Computed values

Formula & Space group & System & Method & Band gap of the bands used, in HSE06 with spin-orbit coupling [eV] \\
\hline
Cs$_3$In$_{13}$As$_{10}$ & R3m & temperature: 600, bands: hse06, carriers: holes, doping: 19 & r²SCAN's bands fitted to HSE06's (with spin-orbit coupling) & 0.61 \\
Mg2CdSe3 & Cc & - & r²SCAN's bands fitted to HSE06's (with spin-orbit coupling) & 2.71 \\
BeGeN$_2$ & I$\bar{4}$2d & temperature: 300, bands: hse06, carriers: holes, doping: 19 & r²SCAN's bands fitted to HSE06's (with spin-orbit coupling) & 4.45 \\
BaCeAs$_2$ & R$\bar{3}$m & temperature: 600, bands: hse06, carriers: holes, doping: 19 & r²SCAN's bands fitted to HSE06's (with spin-orbit coupling) & 0.92 \\
SrIn2As2 & P2/m & - & r²SCAN's bands fitted to HSE06's (with spin-orbit coupling) & 0.81 \\